Computed values

CuPt (space group C2/m, monoclinic) by PBEsol => unit cell volume 107.1 Å³, number of formula units Z 4
Ag$_3$CsSe$_2$ (space group C2/m, monoclinic) by r2SCAN+rVV10 => unit cell volume 308.6 Å³, number of atoms in the cell 12, volume per atom 25.72 Å³
HfIn$_2$Pd$_{12}$Zr (space group I4/mmm, tetragonal) by MACE-MPA-0 (machine-learned potential) => unit cell volume (32 atoms) 529.3 Å³
Zr2Ru2AsP (space group P-6) by PBEsol => unit cell volume 279.6 Å³, number of formula units Z 3